tetragonal Al₅PdRh₄ (P4/mmm, #123); r2SCAN; energy above hull 19 meV/atom; cohesive energy 5.48 eV/atom; states at Fermi level 0.23 per eV per atom; unenhanced Sommerfeld coefficient 5.5 mJ/(mol K²); density 8.07 g/cm³
hexagonal FeHfSb (P6₃mc, #186); PBEsol+DMFT; electronic heat capacity coefficient γ 13.809 mJ/(mol K²)
orthorhombic Co₅MgY₁₂ (Immm, #71); r2SCAN; energy above hull 7 meV/atom; cohesive energy 4.23 eV/atom; states at Fermi level 0.76 per eV per atom; unenhanced Sommerfeld coefficient 32.4 mJ/(mol K²); density 5.05 g/cm³
V4C2AsSe (P-6m2); PBEsol+DMFT; electronic heat capacity coefficient γ 17.688 mJ/(mol K²)
tetragonal Pd₄Te(0 0 1) slab (P4̄2₁c, #114), 11.5 Å thick layer; PBEsol+DMFT; electronic heat capacity coefficient γ 7.040 mJ/(mol K²)
cubic Cu₆BiO₈ (Fm3̄m, #225); r2SCAN; isochoric heat capacity (50 K) 46 J/(mol K); isochoric heat capacity (100 K) 123 J/(mol K); isochoric heat capacity (200 K) 240 J/(mol K); isochoric heat capacity (298 K) 298 J/(mol K); isochoric heat capacity (600 K) 352 J/(mol K); isochoric heat capacity (1000 K) 366 J/(mol K)
monoclinic NaClO₄·H₂O (C2/c, #15); r2SCAN; vibrational entropy (50 K) 27.9 J/(mol K); vibrational entropy (100 K) 68.4 J/(mol K); vibrational entropy (200 K) 133.2 J/(mol K); vibrational entropy (298 K) 182.7 J/(mol K); vibrational entropy (600 K) 294.3 J/(mol K); vibrational entropy (1000 K) 390.6 J/(mol K) [experiment: standard entropy = 191 J/(mol K) for NaClO4(H2O) (298 K)]
VSi2C3 (Cmc21), Cmc21 order with 56% unlike pairs; PBEsol+DMFT; electronic heat capacity coefficient γ 15.342 mJ/(mol K²)
Zr6Co2Ni (Immm); r2SCAN; energy above hull 101 meV/atom; cohesive energy 5.50 eV/atom; states at Fermi level 0.84 per eV per atom; unenhanced Sommerfeld coefficient 17.73 mJ/(mol K²); density 7.08 g/cm³
tetragonal NiCoFe₂Sn₄Zr₄ (P4, #75); PBEsol+DMFT; electronic heat capacity coefficient γ 57.58 mJ/(mol K²)
Y5Pd4Au (P4/mmm); r2SCAN; energy above hull 39 meV/atom; cohesive energy 4.93 eV/atom; states at Fermi level 0.58 per eV per atom; unenhanced Sommerfeld coefficient 13.7 mJ/(mol K²); density 8.15 g/cm³; formation energy with spin-orbit coupling -0.895 eV/atom
rhombohedral TlRbO₂ (R3̄m, #166); PET-OMAD-S (machine-learned potential); entropy at 298.15 K 126.80 J/(mol K)